Q: What does r²SCAN give for Pt6Cu5P (space group C2/m, No. 12)?
A: The dNN(Pt–P) is 2.46 Å, the dNN(Cu–Cu) is 2.48 Å and the dNN(Pt–Cu) is 2.51 Å.

Task: estimate the GGA-PBEsol result for KTlCu2BrCl3 (space group P1, No. 1).
Answer: average electronic part of the relative permittivity 4.003 and polarization-averaged long-wavelength refractive index 2.001

Q: What does r²SCAN give for UNiAl (space group P-62m)?
A: The bulk modulus B0 is 112 GPa.

Q: What does r²SCAN give for Y3Ga2Si3 (space group Cmcm)?
A: The Im ε_inter at ħω = 0.5 eV is 62, the Im ε_inter at ħω = 0.75 eV is 47, the Im ε_inter at ħω = 1 eV is 38, the Im ε_inter at ħω = 1.25 eV is 31, the Im ε_inter at ħω = 1.5 eV is 23 and the Im ε_inter at ħω = 2 eV is 18.

Task: estimate the r2SCAN+rVV10 shifted to the HSE06 gap result for Rb2SbBrCl6 (space group P-1, No. 2).
Answer: calculated absorption edge offset above Eg 0.19 eV, lowest photon energy with direct absorption coefficient α_dir ≥ 10 μm⁻¹ 1.76 eV and photovoltaic efficiency limit of a 0.5 μm film from direct optical transitions 21.9 %

Task: estimate the r2SCAN+rVV10 result for RbSrDyCl6 (space group P-31c, No. 163) (remark: 4f levels left out).
Answer: energy above the convex hull 53 meV atom⁻¹ and ρ_calc 3.01 g/cc

Q: What does r²SCAN give for FeCo2Pt (space group I4/mmm, No. 139)?
A: The volume is 12.4 Å3/atom.

Task: estimate the r²SCAN result for HgBeF4 (space group Pmn2_1, No. 31).
Answer: self-trapped hole (STH) binding energy 1.12 eV and self-trapped hole level depth 2.68 eV